Calculated properties

orthorhombic Re$_3$B (space group Cmcm, No. 63)
functional: PBEsol
total magnetic moment: 0.00 μB per formula unit

CuMgIn4S8 (space group R3m)
functional: r2SCAN
magnetic moment per formula unit: 1.00 μB

monoclinic In$_2$Te$_2$Se (space group Cc, No. 9)
functional: r2SCAN
net moment per formula unit: 0.00 μB

monoclinic LiZnF$_3$ (space group Cm, No. 8)
functional: PBEsol
magnetic moment: 0.00 μB/formula unit

triclinic Hg$_3$Cd$_8$ZnS$_{12}$ (space group P1, No. 1)
functional: HSEsol
net magnetic moment: 0.00 μB per formula unit

monoclinic Ga$_2$SnBr$_4$ (space group C2/m, No. 12)
functional: r2SCAN+rVV10
magnetic moment: 0.00 μB/formula unit

Sc2CoAg (space group P4/mmm)
functional: r2SCAN+SOC
remark: doubtful; other calculations of this phase find no net moment
magnetic moment: 0.67 μB per formula unit

cubic MnCr$_2$O$_4$ (space group Fd$\bar{3}$m, No. 227)
functional: revTPSS
magnetic moment: 1.02 μB per formula unit

La5Rh3Se2 (space group Cmmm)
functional: r2SCAN
total magnetic moment: 0.00 μB/formula unit

SrV2F6 (space group P-31m)
functional: r2SCAN+U
net moment: 0.00 μB/formula unit

HgIn2Ga2As4S (space group R3m)
functional: r2SCAN+rVV10
magnetic moment: 0.00 μB/formula unit

cubic ScTi$_3$C$_4$ (space group Pm$\bar{3}$m, No. 221)
functional: PBE
total magnetic moment: 0.00 μB per formula unit